{"compound": "Al1 Na3 Nb2 O6", "space_group": "R-3m", "system": "temperature: 300", "method": "Boltzmann equation in r2SCAN", "average κ_L at 300 K (BTE, r2SCAN) [W/m·K]": 20.96, "minimum over directions of the r2SCAN lattice thermal conductivity (LTC) at 300 K [W/m·K]": 4.44, "maximum-to-minimum directional phonon thermal conductivity ratio at 300 K from the r²SCAN functional": 6.6, "mean relative phonon linewidth at 300 K (r2SCAN) [%]": 1.0, "fraction of the phonon thermal conductivity carried by interband tunneling at 300 K (r2SCAN BTE) [%]": 1.37}